First-principles data

[r²SCAN+rVV10] Mg3Ga2S6 (space group R3, No. 146): compression modulus = 44 GPa
[r²SCAN+U] GaVMoO6 (space group P42nm, No. 102): compression modulus = 245 GPa
[r2SCAN] Ti4CrSi3 (space group I4/mcm, No. 140): compression modulus = 142 GPa
[r2SCAN] LaPt6B2 (space group P6/mmm, No. 191): compression modulus = 183 GPa
[PET-OMAD-S (machine-learned potential)] Nb3W5 (space group Pmm2): compression modulus = 244 GPa
[r²SCAN+U] Ho2CrO5 (space group C2/c): compression modulus = 86 GPa
[r2SCAN] SrPt2O4 (space group I41/a, No. 88): compression modulus = 110 GPa
[r2SCAN] La2Mg6In3 (space group P-62m, No. 189): compression modulus = 44 GPa
[r2SCAN] BeZnGe2As4 (space group I-42m, No. 121): compression modulus = 74 GPa
[MACE-MPA-0 (machine-learned potential)] YScIn2N4 (space group Cmmm): compression modulus = 170 GPa
[rVV10] C26H17I2NO4 (space group P-1): compression modulus = 11 GPa
[r2SCAN] Cr2NbMoN4 (space group P3m1, No. 156): compression modulus = 350 GPa
[r2SCAN] ScZnAl2 (space group Ama2, No. 40): compression modulus = 90 GPa
[r²SCAN+rVV10] Cs2Se5 (space group P212121, No. 19): compression modulus = 14 GPa
[r2SCAN] CeCrCoB6 (space group Imm2): compression modulus = 237 GPa
[r2SCAN] Ca4PdZn (space group P4/mmm, No. 123): compression modulus = 29 GPa
[r²SCAN+rVV10] C4H6Ag2Mo4N6O13 (space group P-1, No. 2): compression modulus = 38 GPa
[r²SCAN+U+rVV10] Cs3W2Cl9 (space group P63/mmc): compression modulus = 16 GPa
[r2SCAN] TlC3H2S (space group P-1): compression modulus = 18 GPa
[r2SCAN] TlBaVO4 (space group Pnma, No. 62): compression modulus = 53 GPa
[r2SCAN] Ti6FeCo (space group I4/mmm, No. 139): compression modulus = 123 GPa
[MACE-MPA-0 (machine-learned potential)] NiAg8In5 (space group Amm2, No. 38): compression modulus = 72 GPa
[PET-OMat-S (machine-learned potential)] Pd7PbP2 (space group I4/mmm, No. 139): compression modulus = 135 GPa
[r2SCAN] Sc5Se6 (space group C2/m): compression modulus = 72 GPa